DFT results

| compound | space group | theory | remark | energy of mixing from Tl2CuCl2Br2 and In2CuCl2Br2 in the I4/mmm structure [meV/atom] |
|---|---|---|---|---|
| TlIn3Cu2Cl4Br4 | Amm2 | r2SCAN | doubtful: it includes the strain energy of another functional's geometry | -2.413 |